DFT results

## Be15SiB2C6 (P-4m2)
G0W0 with the Wannier-Mott model (from r2SCAN) results
remark: estimated for the indirect exciton, with the direct one at 1.32 eV, and with the binding by the Wannier-Mott model
computed optical gap by G0W0 and the Bethe-Salpeter equation: 1.26 eV

## LiSnSe2 (Cm)
G0W0 with the Wannier-Mott model (from r2SCAN) results
remark: estimated for the indirect exciton, with the direct one at 2.50 eV, and with the binding by the Wannier-Mott model
computed optical gap by G0W0 and the Bethe-Salpeter equation: 2.36 eV